Simulation summary

formula; symmetry; system; functional; remark; result
ordered Mg0.8Hg0.2S(11-20) surface; R3m, No. 160; -; r2SCAN; -; surface energy 0.6 J/m2
FrPb2Cl5; I4/mcm, No. 140; -; HSE06; -; "calculated Eg^dir 4.95 eV; calculated band gap with SOC 4.07 eV; calculated direct band gap with SOC 4.28 eV"
Y4C5 (010)/InGaSb2 (100) [zincblende (110)] interface; -; -; r2SCAN+rVV10; this method failed a lab check: work of separation; interface separation energy 1.76 J/m2
BiCuOTe (bismuth copper oxytelluride); P4/nmm, No. 129; -; r2SCAN with spin–orbit coupling; The undoped crystal's own electrons and holes change the coefficient by 10 μV/K or more up to 10²⁰ per cm³ at 300 K, up to 10²⁰ at 600 K and up to 10²¹ at 900 K, and the second set's often at heavier doping and lower temperature too. Those values, of which some even have their sign reversed, hang on the overlap, and on giving electrons and holes the same relaxation time. r2SCAN can close a real gap. HSE06 gives these bands a gap of 0.20 eV; "intrinsic electrical conductivity divided by the relaxation time at room temperature 7.0 ×10¹⁸ per Ω m s; intrinsic electrical conductivity divided by the relaxation time at 600 K 16 ×10¹⁸ per Ω m s; intrinsic electrical conductivity divided by the relaxation time at 900 K 26 ×10¹⁸ per Ω m s"
C4H8AgNO3S2; P2_1/c, No. 14; -; r2SCAN+rVV10; -; average electron effective mass 3.10 m₀
NaAu3Ge; Pa-3, No. 205; -; r2SCAN; -; "optical reflectivity R at 450 nm 61 %; optical reflectivity R at 550 nm 60 %; optical reflectivity R at 633 nm 60 %; optical reflectivity R at 650 nm 60 %"
CaAu2In; P6_3/mmc, No. 194; -; r2SCAN; -; "imaginary part of the interband dielectric function at 3 eV 7.1; imaginary part of the interband dielectric function at 5 eV 5.8"
Mo2Se3S; P3m1; -; r2SCAN+rVV10; -; "Mo RMS displacement per axis at 298 K 0.067 angstrom; Se RMS displacement per axis at 298 K 0.075 angstrom; S RMS displacement per axis at 298 K 0.077 angstrom"
ordered AgTe0.5S1.5; Cc, No. 9; -; r2SCAN; -; occupied S 3p band center relative to the valence band maximum -2.90 eV
C16H13FO2S; P-1; -; r2SCAN+rVV10 shifted to the HSE06 gap; -; "direct absorption onset at α = 1 μm⁻¹ 3.62 eV; calculated optical absorption onset relative to Eg 0.11 eV; direct absorption onset at α = 10 μm⁻¹ 3.75 eV; direct absorption coefficient at 589 nm 0.00 per μm; η_max of an ideal 0.5 μm thick solar cell (direct transitions only) 0.9 %"
Fr2PtO2; I4/mmm; -; r2SCAN+rVV10; -; "absolute value of the spin moment μS at the Pt site (SOC included) 0.67 Bohr magnetons; absolute value of the spin moment μS at the O site (SOC included) 0.44 Bohr magnetons"
Ag7Zn5In; Imm2; -; r2SCAN; -; "real part ε1 of the complex permittivity for 633 nm light -25; imaginary relative permittivity (2nk) at 633 nm 21"
SrNi2Si2N; I4/mmm; -; PBEsol; -; lowest q = 0 optical phonon frequency ν_opt (minus sign if imaginary) 132.5 1/cm
khatyrkite (Al2Cu); -; Ta_Cu defect, 12.5% Ta substitution; r2SCAN; -; mean density of states in a window of roughly ±0.4 eV centred on EF 0.354 states/eV per atom
SrPd4Bi12; Im-3, No. 204; -; r2SCAN+rVV10; -; "Bader partial charge averaged over Sr sites 1.39 e; Bader partial charge averaged over Pd sites -0.55 e; Bader partial charge averaged over Bi sites 0.07 e"
Na2PdC2; P-3m1, No. 164; -; r2SCAN with spin–orbit coupling; The undoped crystal's own electrons and holes change the coefficient by 10 μV/K or more up to 10¹⁹ per cm³ at 900 K, and the second set's often at heavier doping and lower temperature too. Those values hang on the gap, and on giving electrons and holes the same relaxation time. r2SCAN usually makes a gap too narrow. HSE06 gives these bands a gap of 1.49 eV; "undoped Seebeck coefficient at 600 K in the density-of-states scattering model -794 μV K⁻¹; undoped Seebeck coefficient at 900 K in the density-of-states scattering model -538 μV K⁻¹"
TlMnF4·H2O; C2/c, No. 15; -; r2SCAN+U; -; "EFG Vzz (Tl) 4.27 ×10²¹ V/m²; quadrupole asymmetry parameter for thallium 0.97; EFG Vzz (O) -12.9 ×10²¹ V/m²; quadrupole asymmetry parameter for oxygen 0.78; size of the O NMR quadrupolar coupling CQ 8.00 MHz; frequency of the uppermost O NQR line 2.19 MHz"
CeCoB4; Pbam, No. 55; -; HSE06; -; calculated band-gap energy 0.0 eV
Cu (111)/Ta5N6 (0001) interface; -; -; r2SCAN+rVV10; -; "interface separation energy 2.71 J/m2; minimum interfacial distance 2.68 angstrom; ΔΦ (film relative to the substrate) 0.813 eV"
CoPdPtAu; P4mm, No. 99; -; r2SCAN with spin–orbit coupling; -; "m_orb(Co) for M ∥ c 0.082 Bohr magnetons; orbital magnetic moment of cobalt with spins along the a axis 0.059 Bohr magnetons"
SrIrZn2(11-20) surface; R-3m, No. 166; 4.3 Å thick layer; PBEsol; -; surface energy 1.0 J/m2
Ba2CuTeO6; C2/m, No. 12; -; r2SCAN, corrected for spin-orbit coupling; -; enthalpy of formation -2.0 eV atom⁻¹
La3Cr4AmO12; Pm, No. 6; -; r2SCAN+U; -; "effective density of states in the valence band at room temperature 7.4e+20 per cm³; E(VB) − E(VB−1) in the spin channel of the valence-band maximum 0.03 eV; splitting between the highest spin-up and highest spin-down valence states 0.65 eV"
Pmmn CuTe(001) on I41/a BaWO4(001); -; -; r2SCAN+rVV10; -; "minimum interfacial distance 3.26 angstrom; interface dipole barrier -0.13 eV"